Simulation summary

| Compound | Symmetry | System | Theory | Remark | Result |
|---|---|---|---|---|---|
| stibnite (Sb2S3) | - | antimony on the sulfur site, site 4c at 0.38 0.25 0.56, in the growth that favours it most | r²SCAN+rVV10 with HSE06 band edges | - | formation energy with Fermi level at valence band top (charge +3) -1.38 eV; formation energy with Fermi level at valence band top (charge +2) -0.22 eV; formation energy with Fermi level at valence band top (charge +1) -0.05 eV; formation energy with Fermi level at valence band top (charge 0) 1.16 eV; formation energy with Fermi level at valence band top (charge -1) 1.99 eV |
| As1 In1 Se3 | C2/m | magnesium dopant on an indium site, in the growth that favours it most | r²SCAN+rVV10 with HSE06 band edges | further charges may be stable | formation energy with Fermi level at valence band top (charge +1) 1.64 eV; formation energy with Fermi level at valence band top (charge 0) 0.70 eV; formation energy with Fermi level at valence band top (charge -1) 0.99 eV |
| 15R-SiC | R3m | Si on C's site, site 3a at 0 0 0.05, in the growth that favours it most | r²SCAN with HSE06 band edges | - | formation energy with Fermi level at valence band top (charge +1) 3.18 eV; formation energy with Fermi level at valence band top (charge 0) 3.76 eV |
| lanthanum vanadium oxide (LaV3O9) | P21/m | zirconium dopant on a lanthanum site, in the growth that favours it most | r²SCAN with HSE06 band edges | - | formation energy with Fermi level at valence band top (charge +1) -0.77 eV; formation energy with Fermi level at valence band top (charge 0) 1.90 eV |